Calculations on TiMo<sub>7</sub> [P2/m, no. 10] with EAM (force field) yield a unit cell volume (Z = 1) of 126.6 Å³.

With r2SCAN meta-GGA, we obtain for Ti<sub>3</sub>C<sub>2</sub> MXene [P6<sub>3</sub>/mmc, no. 194] a volume of the conventional unit cell of 123.2 Å³ and a number of formula units Z of 2.

Calculations on Na<sub>5</sub>AgSb<sub>2</sub>S<sub>6</sub> [Pm, no. 6] with r2SCAN meta-GGA yield a cell volume of 347.2 Å³ and a number of atoms in the cell of 14.

With DFT (PBEsol), we obtain for Co<sub>2</sub>AlO<sub>4</sub> [Imma, no. 74] (remark: not the ground state; doubtful) a unit-cell volume of 258.9 Å³ and a number of formula units Z of 4.

Calculations on Na<sub>2</sub>CuFeO<sub>4</sub> [P4<sub>2</sub>/m, no. 84] with r2SCAN+U yield a volume of the conventional unit cell (Z = 2) of 210.2 Å³.

With r2SCAN meta-GGA, we obtain for Cd<sub>3</sub>MnSe<sub>4</sub> [Pmm2, no. 25] a volume of the unit cell of 222.9 Å³, a number of atoms in the cell of 8 and a volume per atom of 27.86 Å³.

Calculations on HgCdTe<sub>2</sub> [Cm, no. 8] with r2SCAN0 yield a cell volume of 555.3 Å³ and a number of formula units Z of 4.

With PBE+U, we obtain for LiPVO4 [Cmcm] a volume of the conventional unit cell of 294.8 Å³ and a number of formula units Z of 4.

With r2SCAN+rVV10, we obtain for RbNaHfO3 [Cmcm] a conventional cell volume (24 atoms) of 391.4 Å³.

Calculations on LaScMo<sub>10</sub> [I4/mmm, no. 139] with DFT (PBEsol) yield a unit-cell volume (24 atoms) of 397.4 Å³ and a volume per atom of 16.56 Å³.

With r2SCAN meta-GGA, we obtain for Hf2TiC3 [P-3m1] a volume of the unit cell of 70.38 Å³, a number of atoms in the cell of 6 and a volume per atom of 11.73 Å³.

Calculations on NiVO<sub>3</sub> [P-1, no. 2] with r2SCAN+U yield a volume of the conventional unit cell (10 atoms) of 98.40 Å³.

Calculations on SnGe<sub>5</sub>Si<sub>2</sub> [R3m, no. 160] with DFT (PBE) yield a volume of the conventional unit cell (hexagonal axes) of 585.5 Å³ and a number of atoms in the cell of 24.

Calculations on Y6PdPtAg4 [I4/mmm] with HSE06 hybrid DFT yield a cell volume V of 556.7 Å³ and a number of atoms in the cell of 24.

Calculations on SrSn<sub>2</sub>TeSe<sub>2</sub> [P-3m1, no. 164] with r2SCAN+rVV10 yield a unit cell volume (Z = 1) of 180.1 Å³.

Calculations on SrHfSb<sub>2</sub>S<sub>2</sub> [P4mm, no. 99] with PET-OMat-S (machine-learned potential) yield a volume of the unit cell of 148.4 Å³ and a number of atoms in the cell of 6.

With r2SCAN meta-GGA, we obtain for W2Be10C7 [R3m] a cell volume (hexagonal axes) of 425.2 Å³ and a number of atoms in the cell of 57.

With r2SCAN+rVV10, we obtain for Na<sub>6</sub>H<sub>2</sub>TeS [I-42m, no. 121] a volume of the conventional unit cell (Z = 2) of 382.8 Å³ and a volume per atom of 19.14 Å³.

With r2SCAN meta-GGA, we obtain for SrPt<sub>2</sub>Zn<sub>2</sub> [I4/mmm, no. 139] a conventional cell volume (10 atoms) of 197.3 Å³.

With r2SCAN meta-GGA, we obtain for Ba3Ag2 [R-3] a volume of the unit cell (hexagonal axes, 45 atoms) of 1863 Å³.

With DFT (PBEsol), we obtain for Mg<sub>2</sub>CdC<sub>3</sub>N<sub>6</sub> [C2/m, no. 12] a unit cell volume (Z = 2) of 277.2 Å³.

With r2SCAN meta-GGA, we obtain for Y<sub>3</sub>CuIn<sub>3</sub>Ge<sub>2</sub> [P-62m, no. 189] a conventional cell volume of 198.0 Å³ and a number of atoms in the cell of 9.

With revTPSS, we obtain for Cs<sub>2</sub>CO<sub>3</sub> [P2<sub>1</sub>/c, no. 14] a unit cell volume (Z = 4) of 529.4 Å³ and a volume per atom of 22.06 Å³.

With r2SCAN meta-GGA, we obtain for Ca<sub>2</sub>NiRh<sub>3</sub>Ge<sub>4</sub> [P-4m2, no. 115] a unit-cell volume (Z = 1) of 175.3 Å³.